Simulation summary

crystal; symmetry; theory; result
tetragonal InPt7Sb2; No. 139; r2SCAN+rVV10; "volume of the unit cell (20 atoms) 357.0 Å³; volume per atom 17.85 Å³"
orthorhombic Al2InAs3; No. 31; r2SCAN; "cell volume 295.1 Å³; number of atoms in the cell 12"
rhombohedral Al5P3AsSb; No. 160; GFN1-xTB (tight binding); "volume of the unit cell (hexagonal axes) 662.2 Å³; number of formula units Z 3; volume per atom 22.07 Å³"
orthorhombic Cr3B4; No. 71; r2SCAN; volume of the unit cell (14 atoms) 109.9 Å³
orthorhombic ordered BaPdSi0.5Ge2.5; No. 38; OFR2; "cell volume 417.5 Å³; number of atoms in the cell 20"
Sr3Ga4Si2; C2/m; r2SCAN; "volume of the unit cell 440.6 Å³; number of atoms in the cell 18"
orthorhombic NpThO2Se2; No. 74; MACE-MPA-0 (machine-learned potential); "volume of the unit cell 444.6 Å³; number of formula units Z 4"
orthorhombic ordered InGaSn0.5Ge0.5Se3; No. 38; PBEsol; unit-cell volume (24 atoms) 552.4 Å³